With r2SCAN, we obtain for Ag$_{2}$Nb$_{3}$ (space group I4/mmm) a unit cell volume of 176.8 Å³, a number of atoms in the cell of 10 and a volume per atom of 17.68 Å³.
Calculations on Co$_{3}$Mn$_{4}$ (space group I4/mmm) with r2SCAN yield a cell volume V (14 atoms) of 166.6 Å³.